We ran r²SCAN on monoclinic Pu-Au-Al compound Pu3Au4Al2 (C2/m) and found that its density of states at the Fermi level with spin-orbit coupling is 1.02 per eV per atom.

We ran PET-OMAD-S (machine-learned potential) on orthorhombic cadmium magnesium telluride (Cd2MgTe3) (Imm2) and found that its isotropic average of the lattice thermal conductivity tensor at 300 K is 4.693 W/mK and its lattice thermal conductivity (κ_xx + κ_yy + κ_zz)/3 at 300 K with one isotope per element is 4.776 W/mK.